Simulation summary

Compound; Symmetry; Theory; Refractive index in the long-wavelength limit; ε_inf; 589 nm refractive index; Birefringence in the long-wavelength limit; Birefringence Δn at 589 nm; Direct absorption onset at α = 1 μm⁻¹ [eV]
Ba3RhO6; C2/m; r²SCAN shifted to the HSE06 gap; 2.57; 6.60; 3.14; 0.122; 0.424; 1.62